Calculated properties

crystal & space group & functional & result & lab value \\
\hline
AgZnIrF6 & P-31c & r²SCAN & largest phonon frequency in the Brillouin zone 527 cm^-1; ⟨ω$_{ph}$⟩ 256 cm^-1; Debye temperature θ$_{D}$ from the average phonon frequency 492 K; max. phononic bandgap width 49 cm^-1; E$_{ZPE}$ 47.7 meV per atom; isochoric specific heat capacity (298 K) 0.400 J/g·K & - \\
CaBi2O4 & C2/m & r2SCAN+rVV10 & largest phonon frequency in the Brillouin zone 575 cm^-1; frequency of the uppermost LO branch as q → 0 575 cm^-1; ⟨ω$_{ph}$⟩ 273 cm^-1; Debye temperature θ$_{D}$ from the average phonon frequency 523 K; max. phononic bandgap width 0 cm^-1; E$_{ZPE}$ 50.7 meV per atom & - \\
C$_{8}$H$_{24}$Cl$_{4}$N$_{2}$Pb & Cmc2$_{1}$, no. 36 & r2SCAN+rVV10 & largest phonon frequency in the Brillouin zone 3420 cm^-1; ⟨ω$_{ph}$⟩ 1250 cm^-1; Debye temperature θ$_{D}$ from the average phonon frequency 2397 K; max. phononic bandgap width 1342 cm^-1; E$_{ZPE}$ 232.4 meV per atom; isochoric specific heat capacity (298 K) 0.738 J/g·K & - \\
Li2CuO2 & Immm & r²SCAN & largest phonon frequency in the Brillouin zone 688 cm^-1; frequency of the uppermost LO branch as q → 0 668 cm^-1; ⟨ω$_{ph}$⟩ 393 cm^-1; Debye temperature θ$_{D}$ from the average phonon frequency 753 K; max. phononic bandgap width 0 cm^-1; E$_{ZPE}$ 73.0 meV per atom & - \\
α-gallium monotelluride & - & r2SCAN+rVV10 & largest phonon frequency in the Brillouin zone 285 cm^-1; ⟨ω$_{ph}$⟩ 135 cm^-1; Debye temperature θ$_{D}$ from the average phonon frequency 258 K; max. phononic bandgap width 50 cm^-1; E$_{ZPE}$ 25.0 meV per atom; isochoric specific heat capacity (298 K) 0.242 J/g·K & Debye temperature 158 K (monoclinic) \\
Cs2KFe(CN)6 & P21/c & r²SCAN & largest phonon frequency in the Brillouin zone 2181 cm^-1; ⟨ω$_{ph}$⟩ 481 cm^-1; Debye temperature θ$_{D}$ from the average phonon frequency 922 K; max. phononic bandgap width 1576 cm^-1; E$_{ZPE}$ 89.4 meV per atom; isochoric specific heat capacity (298 K) 0.581 J/g·K & - \\
caesium nickel bromide & P6$_{3}$/mmc, no. 194 & r2SCAN+U+rVV10 & largest phonon frequency in the Brillouin zone 221 cm^-1; ⟨ω$_{ph}$⟩ 105 cm^-1; Debye temperature θ$_{D}$ from the average phonon frequency 202 K; max. phononic bandgap width 18 cm^-1; E$_{ZPE}$ 19.6 meV per atom; isochoric specific heat capacity (298 K) 0.282 J/g·K & - \\
Pb$_{2}$TeO$_{5}$ & C2/c, no. 15 & r²SCAN & largest phonon frequency in the Brillouin zone 706 cm^-1; frequency of the uppermost LO branch as q → 0 706 cm^-1; ⟨ω$_{ph}$⟩ 299 cm^-1; Debye temperature θ$_{D}$ from the average phonon frequency 574 K; max. phononic bandgap width 36 cm^-1; E$_{ZPE}$ 55.6 meV per atom & - \\